r2SCAN run on orthorhombic PtPd₈Sb₂ (space group Immm, orthorhombic) finished: states at Fermi level with spin-orbit coupling = 0.54 per eV per atom
r2SCAN run on orthorhombic Au₃Ca₂Ba₃ (space group Cmcm, orthorhombic) finished: states at Fermi level with spin-orbit coupling = 0.85 per eV per atom
r2SCAN run on rhombohedral GaPdIr₂Sc₄ (space group R3̄m, rhombohedral) finished: states at Fermi level with spin-orbit coupling = 0.54 per eV per atom
r2SCAN run on tetragonal Au₅AgMg₄ (space group P4/mmm, tetragonal) finished: states at Fermi level with spin-orbit coupling = 0.26 per eV per atom
r2SCAN run on Zr2Ni3AuAl2 (space group P3m1) finished: states at Fermi level with spin-orbit coupling = 0.29 per eV per atom
r2SCAN run on hexagonal Ir₆YGe₃Si (space group P6̄m2, hexagonal) finished: states at Fermi level with spin-orbit coupling = 0.33 per eV per atom
r2SCAN run on Sc4AsTe2Se (space group P2/m) finished: states at Fermi level with spin-orbit coupling = 0.49 per eV per atom
r2SCAN run on tetragonal FeMoTa₂ (space group P4/mmm, tetragonal) finished: states at Fermi level with spin-orbit coupling = 0.64 per eV per atom